Task: estimate the r2SCAN result for PtHgTeO₆ (#163).
Answer: electron effective mass 0.32 m_e

Q: What does r2SCAN+U give for CeCsBr₄ (#63)?
A: The energy above hull is 55 meV/atom and the density is 3.67 g/cm³.

Q: What does r2SCAN give for a neutral B-site vacancy (V_B) in Sr₆YAlB₆O₁₈ (#148) (under boron-rich conditions)?
A: The unrelaxed formation energy is 10.75 eV and the change of net moment is 1 μB.

Q: What does r2SCAN give for a-SiO₂/a-HfO₂ (oxide layer: 75% Sc + 25% P) (remark: a learned potential made the glass)?
A: The threshold shift is -0.219 V, the added thickness is 2.54 Å and the energy per cation from its crystalline oxide is -0.122 eV.

Task: estimate the r2SCAN+rVV10 result for InMgCuTe₃ (#8).
Answer: band centre from the valence band top (filled shells, Te 5s) -11.38 eV, electrons per atom (filled shells, Te 5p) 4.8 and band centre from the valence band top (filled shells, Te 5p) -2.90 eV

Task: estimate the r2SCAN+rVV10 result for ZrYLa₂As₄ (#10).
Answer: mean Bader charge (La) 1.59 e, mean Bader charge (Y) 1.78 e, mean Bader charge (Zr) 1.79 e and mean Bader charge (As) -1.69 e

Q: What does r2SCAN give for hole self-trapping in Zr₃Ca₂O₈ (#12)?
A: The trapping energy is 0.78 eV, the level above valence band is 2.16 eV, the distortion energy is 1.38 eV and the hopping barrier is 0.28 eV.

Q: What does r2SCAN+D3(BJ) give for TiSb₂O₆F₂ (#164)?
A: The hole mass (harmonic mean over directions) is 2.702 m_e.

Task: estimate the r2SCAN + spin-orbit coupling result for n-type carriers in FeAsP (#14) (remark: The undoped crystal's own electrons and holes change the coefficient by 10 μV/K or more up to 10¹⁹ per cm³ at 600 K and up to 10²⁰ at 900 K, and the second set's often at heavier doping and lower temperature too. Those values hang on the gap, and on giving electrons and holes the same relaxation time. r2SCAN usually makes a gap too narrow).
Answer: Seebeck coefficient at 300 K (doping 1e+18 per cm³) -606 μV/K, Seebeck coefficient at 300 K (doping 1e+19 per cm³) -408 μV/K, Seebeck coefficient at 300 K (doping 1e+20 per cm³) -218 μV/K and Seebeck coefficient at 300 K (doping 1e+21 per cm³) -78 μV/K

Task: estimate the HSE06 + spin-orbit coupling result for n-type carriers in hafnium disulfide (HfS₂) (#227).
Answer: highest power factor over relaxation time (300 K) 4.8 ×10¹⁰ W/(m K² s), highest power factor over relaxation time (600 K) 13 ×10¹⁰ W/(m K² s) and highest power factor over relaxation time (900 K) 25 ×10¹⁰ W/(m K² s)

Task: estimate the AM05+U result for Ti₂Al₂O₇ (#12).
Answer: hole mass (harmonic mean over directions) 1.511 m_e

Q: What does r2SCAN give for La8Rh5Cu (I-4)?
A: The volume is 26 Å³/atom.

Q: What does HSE06 give for half-Heusler SnPtZr (under uniaxial strain of +1.5% in the [001] direction)?
A: The calculated smallest direct gap is 2.117 eV, the energy relative to the unstrained cell is 2.428 meV/atom and the uniaxial stress, positive in tension is 2.450 GPa.

Q: What does HSE06 give for the (10-1) surface of YRuO4 (P21/c) (ending in Y over RuO, from the bulk band edges)?
A: The surface electron affinity is 4.4 eV.

Q: What does r2SCAN+U give for CaMnO2 (Pmmn)?
A: The rms displacement along one axis at 298 K (Ca) is 0.070 Å, the rms displacement along one axis at 298 K (Mn) is 0.083 Å and the rms displacement along one axis at 298 K (O) is 0.081 Å.

Q: What does r2SCAN give for a neutral O vacancy in La2CuO4 (Cmce) (O-rich)?
A: The formation energy is 3.2 eV.

Q: What does r2SCAN give for RhRuLa₆ (#148)?
A: The interband ε2 (3 eV) is 12 and the interband ε2 (5 eV) is 4.8.

Q: What does r2SCAN with HSE06 band edges give for Li on Mg's site in Mg6CdZnO8 (P4/mmm) (site 1a at 0 0 0, in the growth that favours it most)?
A: The formation energy with Fermi level in mid gap is -1.16 eV.

Q: What does r2SCAN give for tetragonal praseodymium orthovanadate (#141)?
A: The mean Bader basin volume (Pr) is 16.6 Å³, the mean Bader basin volume (V) is 7.5 Å³ and the mean Bader basin volume (O) is 16.2 Å³.

Q: What does HSE06 + spin-orbit coupling give for n-type carriers in strontium boroarsenate (SrBAsO₅) (#152)?
A: The highest power factor over relaxation time (300 K) is 2.9 ×10¹⁰ W/(m K² s), the highest power factor over relaxation time (600 K) is 8.0 ×10¹⁰ W/(m K² s) and the highest power factor over relaxation time (900 K) is 14 ×10¹⁰ W/(m K² s).

Task: estimate the r2SCAN result for ScBiO₄ (#65).
Answer: electron Frohlich coupling 0.942, electron polaron binding 66 meV, electron polaron mass 0.31 m_e, hole Frohlich coupling 2.39, hole polaron binding 170 meV and hole polaron mass 2.8 m_e

Task: estimate the r2SCAN result for a neutral S-on-Al antisite (S_Al) in SnAlS₂ (#166) (calculated in a cell of 28 atoms).
Answer: density of states within about 0.4 eV of the Fermi level 0.146 states/eV per atom

Q: What does r2SCAN give for the (100) surface of Ta2Si (I4/mcm) (ending in Si over Ta)?
A: The work function is 4.5 eV.

Task: estimate the r2SCAN+rVV10 result for ZnBa₂Sb₂ (#36).
Answer: elastic constant (C11) 69.6 GPa, elastic constant (C12) 23.7 GPa, elastic constant (C13) 25.7 GPa, elastic constant (C22) 52.0 GPa, elastic constant (C23) 26.5 GPa and elastic constant (C33) 42.0 GPa